HSE06+D3(BJ) predicts that Y4Ge2Br3Cl in Cm has a unit cell volume of 543.4 Å³, a number of formula units Z of 2 and a volume per atom of 27.17 Å³.
r2SCAN predicts that Ti2FeOs in Fm-3m has a unit cell volume of 220.5 Å³ and a number of atoms in the cell of 16.
PBEsol gives KLaTi2O6 in Fm-3m a volume of the unit cell of 469.7 Å³ and a number of formula units Z of 4.
r2SCANh gives orthorhombic scandium(III) selenide (Sc2Se3) in Fddd a unit cell volume (80 atoms) of 1937 Å³ and a volume per atom of 24.21 Å³.
r2SCAN+D4 gives scheelite-type NH4IO4 a conventional cell volume (40 atoms) of 442.0 Å³.
mBEEF gives orthorhombic RuAgCu2 in Pmm2 a cell volume V (Z = 1) of 53.97 Å³ and a volume per atom of 13.49 Å³.
r2SCAN+U+rVV10 gives monoclinic RbKVCl6 in C2 a volume of the unit cell of 568.3 Å³ and a number of formula units Z of 2.
rev-vdW-DF2 gives rhombohedral Ge3Si11 in R3m a volume of the unit cell (hexagonal axes, Z = 3) of 882.5 Å³.
PET-OMat-S (machine-learned potential) gives cubic strontium iron niobate (Sr2FeNbO6) in Fm-3m a unit cell volume (40 atoms) of 502.5 Å³ and a volume per atom of 12.56 Å³.
r2SCAN gives CaMgNbN3 in C2 a unit-cell volume (Z = 4) of 336.2 Å³.
r2SCAN+SOC gives orthorhombic InAlB2As4 in Pmm2 a cell volume V of 153.5 Å³ and a number of formula units Z of 1.
HSE06 gives rhombohedral lanthanum aluminate a unit-cell volume (hexagonal axes, Z = 6) of 325.2 Å³.
r2SCAN gives orthorhombic Mg2PdGa3 in Cmcm a cell volume (24 atoms) of 406.3 Å³.
PBEsol predicts that cubic Co3Au in Pm-3m has a cell volume V of 48.38 Å³, a number of formula units Z of 1 and a volume per atom of 12.09 Å³.
optB86b-vdW gives YbP in Fm-3m a conventional cell volume (Z = 4) of 173.0 Å³.
r2SCAN gives orthorhombic ZrTi3N4 in Cmmm a cell volume of 162.7 Å³ and a number of formula units Z of 2.
PBE predicts that cubic beryllium fluoride (BeF2) in Fm-3m has a cell volume V of 95.24 Å³ and a number of formula units Z of 4.
PBE gives CaCdSn in P63mc a cell volume (6 atoms) of 162.3 Å³.
rev-vdW-DF2 predicts that HfPtSe4 in C2/m has a unit cell volume (Z = 2) of 282.2 Å³.
r2SCAN+rVV10 gives orthorhombic ScTa2O6Br in Cmcm a unit-cell volume (Z = 4) of 599.2 Å³ and a volume per atom of 14.98 Å³.
r2SCAN predicts that rhombohedral RbScS2 in R-3m has a volume of the unit cell (hexagonal axes) of 292.1 Å³ and a number of formula units Z of 3.
PBEsol predicts that Zn2In3GaTe8 in C2 has a conventional cell volume (28 atoms) of 894.4 Å³.
PBEsol gives rhombohedral Cd2AuZn3 in R-3m a conventional cell volume (hexagonal axes) of 301.3 Å³ and a number of formula units Z of 3.
r2SCAN predicts that monoclinic Na2Ga2GeO6 in C2/m has a unit-cell volume (Z = 2) of 241.3 Å³.
PBE predicts that rutile tin dioxide has a unit-cell volume of 75.52 Å³ and a number of atoms in the cell of 6.
MACE-MPA-0+D3(BJ) (machine-learned potential) predicts that Bi2Se3 in R-3c has a unit cell volume (hexagonal axes, 30 atoms) of 918.9 Å³.
r2SCAN gives tetragonal Mg2Pt2Al in I4/mmm a conventional cell volume (Z = 2) of 159.6 Å³.
LDA predicts that rhombohedral MgAg in R-3m has a unit cell volume (hexagonal axes) of 102.4 Å³ and a number of formula units Z of 3.
PBEsol gives zinc-blende mercury sulfide a unit cell volume of 204.2 Å³ and a number of atoms in the cell of 8.
r2SCAN predicts that tetragonal CaFeGe in P4/nmm has a unit cell volume of 120.4 Å³ and a number of formula units Z of 2.
r2SCAN gives tetragonal cesium silver antimony iodide (Cs2AgSbI6) in P4/mmm a cell volume V of 440.8 Å³, a number of atoms in the cell of 10 and a volume per atom of 44.08 Å³.
PBE gives monoclinic Au4Pb2As3Sb in Cm a unit cell volume (20 atoms) of 550.7 Å³.